[r2SCAN with HSE06 band edges] monoclinic wolframite ScNbO4, vacant Sc site (Va_Sc) (remark: further charges may be stable): charge-state transition level (+2/+1) referenced to the VBM = 1.57 eV, charge-state transition level (+2/+1) under the CBM = 3.56 eV, charge-state transition level (+1/−3) referenced to the VBM = 1.60 eV, charge-state transition level (+1/−3) under the CBM = 3.53 eV
[HSE] monoclinic AgCdAlTe3 (space group Cm, monoclinic), In incorporated on the Cd sublattice (In_Cd) (remark: further charges may be stable): charge-state transition level (+1/−1) referenced to the VBM = 1.28 eV, charge-state transition level (+1/−1) under the CBM = 0.05 eV
[r2SCAN+rVV10 with HSE06 band edges] hexagonal BN, Al incorporated on the B sublattice (Al_B) (remark: further charges may be stable): charge-state transition level (+1/0) referenced to the VBM = 0.59 eV, donor ionization energy (+1/0) = 4.93 eV
[HSE] orthorhombic antiperovskite Sr3SiO, vacant Si site (Va_Si) (remark: further charges may be stable): charge-state transition level (+2/+1) referenced to the VBM = 0.68 eV, charge-state transition level (+2/+1) under the CBM = 0.02 eV, charge-state transition level (+1/0) referenced to the VBM = 0.70 eV, donor ionization energy (+1/0) = 0.00 eV
[HSE] monoclinic CuAlTeS (space group Cc, monoclinic), antisite Cu on the Al sublattice (Cu_Al): acceptor ionization energy (0/−1) = 0.29 eV, charge-state transition level (0/−1) under the CBM = 2.19 eV, charge-state transition level (−1/−2) referenced to the VBM = 1.04 eV, charge-state transition level (−1/−2) under the CBM = 1.44 eV
[PBE0] β-Si3N4, O–Si complex (O_i–Si_N) (remark: Si_N–O_i(+3) can rearrange into a lower defect; the host may rearrange around Si_N–O_i(+3); Si_N–O_i(+1) can rearrange into a lower defect; the host may rearrange around Si_N–O_i(+1); Si_N–O_i can rearrange into a lower defect): charge-state transition level (+3/+1) referenced to the VBM = 1.42 eV
[r²SCAN] diamond cubic Si (space group Fd-3m), Zn on Si's site next to interstitial F: charge-state transition level (+1/0) referenced to the VBM = -0.10 eV, acceptor ionization energy (0/−1) = 0.24 eV
[HSE] K3Al2As3 (space group P21/m), Se on As's site, site 2e at 0.67 0.25 0.26: charge-state transition level (+1/−1) referenced to the VBM = 1.69 eV, charge-state transition level (+1/−1) under the CBM = 0.40 eV
[HSE] monoclinic InGa3N4 (space group Cm, monoclinic), vacant N site (Va_N), Wyckoff position 2a (0.43, 0, 0.74) (remark: further charges may be stable): charge-state transition level (+1/0) referenced to the VBM = 2.16 eV, donor ionization energy (+1/0) = 0.02 eV
[r2SCAN with HSE06 band edges] tetragonal Hf2RuPdBi2 (space group I-42d, tetragonal), Te incorporated on the Bi sublattice (Te_Bi) (remark: further charges may be stable): charge-state transition level (+1/0) referenced to the VBM = 0.55 eV, donor ionization energy (+1/0) = 0.00 eV
[r2SCAN with HSE06 band edges] spinel ZnRh2O4, vacant O site (Va_O): acceptor ionization energy (0/−1) = 2.32 eV, charge-state transition level (0/−1) under the CBM = 0.59 eV, charge-state transition level (−1/−2) referenced to the VBM = 2.65 eV, charge-state transition level (−1/−2) under the CBM = 0.26 eV
[r2SCAN with HSE06 band edges] rhombohedral Ag3NSeO3 (space group R3c, rhombohedral), vacant N site (Va_N) (remark: Its formation energy is below zero at every Fermi level, so either the crystal takes up this defect in bulk, or a competing phase that would limit it isn't listed): charge-state transition level (+1/0) referenced to the VBM = 1.02 eV, donor ionization energy (+1/0) = 0.84 eV, charge-state transition level (0/−1) under the CBM = 0.46 eV
[r2SCAN with HSE06 band edges] orthorhombic SrLuCuS3 (space group Cmcm, orthorhombic), N incorporated on the S sublattice (N_S), 4c position, (x, y, z) = (0, 0.93, 0.25) (remark: further charges may be stable): acceptor ionization energy (0/−1) = 0.46 eV, charge-state transition level (0/−1) under the CBM = 1.80 eV
[r2SCAN with HSE06 band edges] monoclinic InNbO4 (space group P2/c, monoclinic), vanadium incorporated on the Nb sublattice: acceptor ionization energy (0/−1) = 3.35 eV, charge-state transition level (0/−1) under the CBM = 1.45 eV, charge-state transition level (−1/−2) referenced to the VBM = 4.13 eV, charge-state transition level (−1/−2) under the CBM = 0.67 eV
[HSE] 6H-Ba4Ta2O9 (space group P63/m, hexagonal), W incorporated on the Ta sublattice (W_Ta): charge-state transition level (+1/0) referenced to the VBM = 4.05 eV, donor ionization energy (+1/0) = 1.54 eV, acceptor ionization energy (0/−1) = 4.63 eV, charge-state transition level (0/−1) under the CBM = 0.96 eV
[HSE] double perovskite Sr2InTaO6, antisite Ta on the In sublattice (Ta_In) (remark: further charges may be stable): charge-state transition level (+2/+1) referenced to the VBM = 4.76 eV, charge-state transition level (+2/+1) under the CBM = 1.08 eV, charge-state transition level (+1/0) referenced to the VBM = 5.05 eV, donor ionization energy (+1/0) = 0.80 eV, acceptor ionization energy (0/−1) = 5.29 eV, charge-state transition level (0/−1) under the CBM = 0.56 eV
[r2SCAN+rVV10 with HSE06 band edges] triclinic Sn(IO3)4 (space group P-1, triclinic), F incorporated on the O sublattice (F_O), site multiplicity 2, Wyckoff letter i, coordinates 0.27, 0.14, 0.55: charge-state transition level (+1/−1) referenced to the VBM = 2.60 eV, charge-state transition level (+1/−1) under the CBM = 1.61 eV
[HSE] orthorhombic Ba3Al2F12 (space group Pnnm, orthorhombic), Al self-interstitial (Al_i): charge-state transition level (+3/+2) referenced to the VBM = 5.21 eV, charge-state transition level (+3/+2) under the CBM = 4.00 eV, charge-state transition level (+2/+1) referenced to the VBM = 5.72 eV, charge-state transition level (+2/+1) under the CBM = 3.50 eV, charge-state transition level (+1/0) referenced to the VBM = 7.66 eV, donor ionization energy (+1/0) = 1.55 eV
[HSE] orthorhombic Ba3Ti2O7 (space group Fmm2, orthorhombic), N incorporated on the O sublattice (N_O), Wyckoff position 16e at (0.24, 0.09, 0.27): acceptor ionization energy (0/−1) = 1.69 eV, charge-state transition level (0/−1) under the CBM = 2.18 eV
[r²SCAN] C (space group Fd-3m), Ge on C's site next to P on C's site: charge-state transition level (+1/0) referenced to the VBM = 3.83 eV
[HSE] trigonal ScAlTeO6 (space group P-31c, trigonal), vacant O site (Va_O) (remark: further charges may be stable): charge-state transition level (+2/+1) referenced to the VBM = 2.12 eV, charge-state transition level (+2/+1) under the CBM = 3.18 eV, charge-state transition level (+1/0) referenced to the VBM = 2.18 eV, donor ionization energy (+1/0) = 3.11 eV
[r2SCAN with HSE06 band edges] tetragonal Ta4Co5As5 (space group I-4, tetragonal), Sn incorporated on the As sublattice (Sn_As), Wyckoff position 8g (0.09, 0.21, 0.75) (remark: further charges may be stable): acceptor ionization energy (0/−1) = 0.95 eV, charge-state transition level (0/−1) under the CBM = 0.94 eV
[HSE] orthorhombic BaCu6Ge2S8 (space group Pbcm, orthorhombic), La incorporated on the Ba sublattice (La_Ba): charge-state transition level (+1/−1) referenced to the VBM = 1.72 eV, charge-state transition level (+1/−1) under the CBM = 0.37 eV
[r2SCAN with HSE06 band edges] delafossite LaCuO2 (space group R-3m, rhombohedral), C incorporated on the O sublattice (C_O): acceptor ionization energy (0/−1) = 2.46 eV, charge-state transition level (0/−1) under the CBM = 1.41 eV, charge-state transition level (−1/−2) referenced to the VBM = 3.08 eV, charge-state transition level (−1/−2) under the CBM = 0.79 eV
[r²SCAN] a-O0.6364Zr0.1818Al0.1818, Co incorporated on the Al site (Co_Al), averaged over sites (remark: the same calculation in HSE06 failed its lab check; a learned potential made the glass): charge-state transition level (+1/0) referenced to the VBM = 0.78 eV, acceptor ionization energy (0/−1) = 1.99 eV, charge-state transition level (−1/−2) referenced to the VBM = 3.69 eV
[r2SCAN with HSE06 band edges] trigonal MgZn4S5 (space group P3m1, trigonal), Gd incorporated on the Zn sublattice (Gd_Zn), on the 1b lattice site, (x, y, z) = (1/3, 2/3, 0.1) (remark: further charges may be stable; 4f levels left out): charge-state transition level (+1/0) referenced to the VBM = 3.26 eV, donor ionization energy (+1/0) = 0.19 eV
[HSE] tetragonal AgZn2AlSe4 (space group I-42m, tetragonal), Sr incorporated on the Ag sublattice (Sr_Ag): charge-state transition level (+1/0) referenced to the VBM = 2.19 eV, donor ionization energy (+1/0) = 0.03 eV
[r2SCAN with HSE06 band edges] kiddcreekite (Cu6SnWS8), Mg incorporated on the Cu sublattice (Mg_Cu) (remark: further charges may be stable): charge-state transition level (+1/0) referenced to the VBM = 1.07 eV, donor ionization energy (+1/0) = 0.53 eV
[r2SCAN+rVV10 with HSE06 band edges] hexagonal La3CuSnSe7 (space group P63, hexagonal), antisite La on the Sn sublattice (La_Sn): acceptor ionization energy (0/−1) = 0.05 eV, charge-state transition level (0/−1) under the CBM = 2.13 eV
[HSE] alpha-Al2O3 (space group R-3c), Ga on Al's site next to N on O's site: charge-state transition level (+3/+2) referenced to the VBM = 0.97 eV, charge-state transition level (+3/+2) under the CBM = 7.14 eV, charge-state transition level (+2/+1) referenced to the VBM = 1.18 eV, charge-state transition level (+2/+1) under the CBM = 6.92 eV, charge-state transition level (+1/0) referenced to the VBM = 1.30 eV, donor ionization energy (+1/0) = 6.81 eV
[r2SCAN with HSE06 band edges] tetragonal SrCuSF (space group P4/nmm, tetragonal), vacant S site (Va_S): acceptor ionization energy (0/−1) = 2.76 eV, charge-state transition level (0/−1) under the CBM = 0.11 eV, charge-state transition level (−1/−2) referenced to the VBM = 2.80 eV, charge-state transition level (−1/−2) under the CBM = 0.07 eV
[DD-RSH-CAM] InAlN2 (space group Pmc21), Si on Al's site (remark: further charges may be stable): charge-state transition level (+1/0) referenced to the VBM = 2.86 eV, donor ionization energy (+1/0) = 0.03 eV